Computed values

With DFT (r2SCAN), we obtain for Ni2TaAl in Fm-3m a volume of the unit cell (Z = 4) of 209.1 Å³ and a volume per atom of 13.07 Å³.
With DFT (r2SCAN), we obtain for Al4NPAs2 in P3m1 a unit-cell volume (8 atoms) of 150.9 Å³ and a volume per atom of 18.87 Å³.